Computed values

Q: What does DFT (LDA) give for CuSn2Zn3O6 [P4mm]?
A: The conventional cell volume (12 atoms) is 161.2 Å³ and the volume per atom is 13.43 Å³.

Q: What does r2SCAN+rVV10 give for TlSrPuBr6 [P-31c]?
A: The cell volume V (18 atoms) is 685.6 Å³ and the volume per atom is 38.09 Å³.

Task: estimate the HSE03 result for cubic In1 Rh1 [P2₁3].
Answer: unit cell volume 135.9 Å³, number of formula units Z 4 and volume per atom 16.99 Å³

Task: estimate the optPBE-vdW result for triclinic Sb2 Se3 Si2 Te3 [P1].
Answer: cell volume V 310.6 Å³ and number of formula units Z 1

Q: What does DFT-r2SCAN give for tetragonal Co3 Ti4 W1 [P4/mmm]?
A: The volume of the unit cell is 109.4 Å³, the number of formula units Z is 1 and the volume per atom is 13.67 Å³.

Task: estimate the r2SCAN+rVV10 result for monoclinic Ni1 Pt1 S2 [C2/m].
Answer: cell volume V 127.4 Å³, number of formula units Z 2 and volume per atom 15.92 Å³

Task: estimate the DFT-r2SCAN result for monoclinic Ge2 Ni5 Si1 Ti4 [C2].
Answer: cell volume V (Z = 2) 322.1 Å³ and volume per atom 13.42 Å³

Task: estimate the PBE+D3(BJ) result for MgZnO2 [Pm].
Answer: cell volume V 191.8 Å³, number of formula units Z 4 and volume per atom 11.99 Å³

Task: estimate the DFT-r2SCAN result for monoclinic Ga1 In1 La4 [C2/m].
Answer: conventional cell volume 370.3 Å³ and number of atoms in the cell 12

Task: estimate the DFT-r2SCAN result for Nb2Pt3Zn [P4/mmm].
Answer: conventional cell volume (Z = 1) 92.98 Å³

Q: What does PET-OMAD-S (machine-learned potential) give for monoclinic C5 Ge6 Si1 [Cm]?
A: The conventional cell volume is 320.7 Å³ and the number of formula units Z is 2.

Task: estimate the PBEsol+D3(BJ) result for BaCu2Al [R-3m].
Answer: unit cell volume (hexagonal axes, Z = 3) 253.3 Å³ and volume per atom 21.11 Å³

Q: What does rev-vdW-DF2 give for monoclinic Ga2 In2 Sb2 Te9 [C2/m]?
A: The cell volume (30 atoms) is 964.7 Å³ and the volume per atom is 32.16 Å³.

Task: estimate the DFT-HSE06 result for infinite-layer SrCuO₂ [P4/mmm].
Answer: unit-cell volume (4 atoms) 52.75 Å³

Q: What does DFT-r2SCAN give for rhombohedral C2 Mo2 Nb1 [R3̄m]?
A: The unit cell volume (hexagonal axes) is 180.0 Å³ and the number of atoms in the cell is 15.

Q: What does PBE+D3(BJ) give for monoclinic Nb1 P1 S4 [Cm]?
A: The unit-cell volume (Z = 2) is 213.0 Å³ and the volume per atom is 17.75 Å³.